Calculated properties

Within PBEsol, chalcopyrite CuGaSe2 is found to have a cell volume (Z = 4) of 343.5 Å³.